Simulation summary

PET-OMAD-S (machine-learned potential) run on Mo2Ge (P-31m) finished: formation energy per atom = 0.38 eV per atom
HSE06+D3(BJ) run on sulfur trioxide (SO3) (#14), +2% biaxial strain parallel to (010) finished: lowest Γ-point phonon frequency excluding acoustic modes (imaginary reported as negative) = 36.53 cm^-1
r2SCAN+rVV10 and r2SCAN run on AgInGeSe4 (#82) finished: electron Fröhlich coupling constant = 0.328, polaron binding energy for electrons = 7.5 meV, polaron mass for electrons = 0.15 m_e, Fröhlich polaron coupling constant for holes = 0.841, stabilisation energy of the hole polaron = 19 meV, average LO phonon energy = 23 meV
r2SCAN run on Y3Au2Cd3 (#189) finished: absorption cross section per particle volume (C_abs/V) for a small sphere immersed in water, 400 to 700 nm = 26 μm²/μm³, absorption cross section per particle volume (C_abs/V) for a small sphere immersed in water, 700 to 1350 nm = 5.1 μm²/μm³
r2SCAN run on Sr3In8Ge3 (#71) finished: worst-axis ρ_0λ = 30.8 ×10⁻¹⁶ Ω m²
r2SCAN+rVV10 run on SiAs4Se8 (#1) finished: formation energy per atom = -0.17 eV per atom
r2SCAN run on Ti3CuIn (#12) finished: Bader partial charge averaged over Ti sites = 0.66 e, Bader partial charge averaged over Cu sites = -1.15 e, Bader partial charge averaged over In sites = -0.83 e
r2SCAN run on Ca5AuGa4 (#123) finished: lightness (L*) = 84, CIE 1976 a* coordinate = 1, b* coordinate in CIELAB colour space = 13, C* (CIELAB color) = 13
PBEsol run on Ca2Pt4Al3Si (#115), Al_Pt (q = 0) (site 1 of 3), 30 atoms per supercell finished: electronic DOS in a window of about ±0.4 eV centered on the Fermi energy = 0.468 states/eV per atom
r2SCAN run on Y5Ni2Se2 (Cmce) finished: absorption cross section per particle volume (C_abs/V) for a small sphere immersed in water, 400 to 700 nm = 19 μm²/μm³, absorption cross section per particle volume (C_abs/V) for a small sphere immersed in water, 700 to 1350 nm = 7.2 μm²/μm³
HSE06 with spin–orbit coupling run on IrSbSe4 (#12), holes finished: S (900 K, doping 1e+18 cm⁻³) = 428 μV K⁻¹, S (900 K, doping 1e+19 cm⁻³) = 441 μV K⁻¹, S (900 K, doping 1e+20 cm⁻³) = 256 μV K⁻¹, S (900 K, doping 1e+21 cm⁻³) = 118 μV K⁻¹
r2SCAN+rVV10 run on Al(100)/IrO2(110) stack finished: interfacial work of separation = 3.77 J m⁻², shortest film–substrate distance = 1.78 Å, ΔΦ (Al relative to IrO2) = -1.63 eV
LDA run on RbNaPb2Bi2 (#156) (remark: doubtful: it includes the strain energy of another functional's geometry) finished: formation energy per atom = -0.22 eV per atom
HSEsol run on PdMg (#166) finished: electronic DOS in a window of about ±0.4 eV centered on the Fermi energy = 0.322 states/eV per atom
r2SCAN run on FeCoNi2B4 (#6), uniaxial strain ε = -1.5% along [100] finished: lattice parameter a = 3.832 Å, b-axis lattice constant = 2.996 Å, unit cell dimension c = 5.368 Å, volumetric mass density = 7.422 g/cc, average nearest-neighbor distance ⟨d_NN⟩ = 1.933 Å, shortest Co–X distance (X in the first shell) = 2.087 Å
HSE06 with spin–orbit coupling run on hexagonal yttrium oxide (#164), holes finished: S (300 K, doping 1e+18 cm⁻³) = 511 μV K⁻¹, S (300 K, doping 1e+19 cm⁻³) = 317 μV K⁻¹, S (300 K, doping 1e+20 cm⁻³) = 152 μV K⁻¹, S (300 K, doping 1e+21 cm⁻³) = 92 μV K⁻¹
r2SCAN run on Rb3Mg2H7 (I4/mmm) finished: first-step weight loss due to H2 release = 0.32 %
r2SCAN+rVV10 shifted to the HSE06 gap run on C10H8CuN2O6V2 (#2) finished: refractive index at 589 nm for light polarized at 36° to b = 1.76, refractive index at 589 nm at 32° to the c axis = 2.00, refractive index at 589 nm in a direction 45° from the a axis = 2.14
r2SCAN run on Mg2GaVO6 (#146) finished: electron Fröhlich coupling constant = 3.41, polaron binding energy for electrons = 247 meV, Fröhlich polaron coupling constant for holes = 4.30, stabilisation energy of the hole polaron = 309 meV, average LO phonon energy = 70 meV
HSE06+D3 run on Dy2Mg2NiCuBi4 (R3m) finished: formation energy per atom = -0.61 eV per atom
r2SCAN+rVV10 run on Ba2TeS (#166) finished: band gap pressure coefficient = -54.1 meV/GPa, computed slope of E_g versus the natural logarithm of volume = 2.08 eV, computed V(∂E_g^dir/∂V) = 2.08 eV, K = 38.5 GPa
r2SCAN run on Mg7Al (P-6m2) finished: Al 3p contribution to N(E_F) in states per eV per Al atom = 0.49
r2SCAN+U, at the ground state's structure run on GdB2O4(OH) (P21) finished: estimated energy separation from the Ce³⁺ 5d state to the conduction band minimum = 0.96 eV
r2SCAN run on lithium holmium tetraphosphate (LiHoP4O12) (#15) finished: phonon free energy at 50 K = 99 meV atom⁻¹, phonon free energy at 100 K = 97 meV atom⁻¹, phonon free energy at 200 K = 90 meV atom⁻¹, phonon free energy at 298 K = 77 meV atom⁻¹, phonon free energy at 600 K = 8 meV atom⁻¹, phonon free energy at 1000 K = -134 meV atom⁻¹
r2SCAN+rVV10 shifted to the HSE06 gap run on Y2MgTe4 (#12) finished: refractive index at 589 nm in a direction 13° from the a axis = 3.17, refractive index at 589 nm at 15° to the c axis = 3.37, refractive index at 589 nm for light polarized along b = 3.41
r2SCAN with HSE06 band edges run on tetragonal lead titanate, Ru_i (remark: further charges may be stable) finished: spectral width of the emission at T = 300 K (h⁺ capture, initial q = 0) = 0.40 eV
r2SCAN-L run on NbV3O8 (#12) finished: magnetic moment = 0.33 μB/atom
r2SCAN run on Ni2PdCu (#123) finished: site-projected magnetic moment of Ni = 0.75 Bohr magnetons, site-projected magnetic moment of Pd = 0.20 Bohr magnetons
r2SCAN+U run on TlPbCeCl6 (#163) finished: computed minimum direct band gap = 2.17 eV, computed band gap including spin-orbit coupling = 2.08 eV
HSE06 run on AgNpCl6 (#12) finished: computed minimum direct band gap = 0.58 eV
r2SCAN+rVV10 run on ZrSe2(0001)/RuSb2(010) stack finished: interfacial work of separation = 0.292 J m⁻², shortest film–substrate distance = 2.69 Å, interface dipole potential = 0.572 eV
r2SCAN run on BaBeH4 (#137) finished: r2SCAN-calculated gap in the absence of spin-orbit effects = 3.49 eV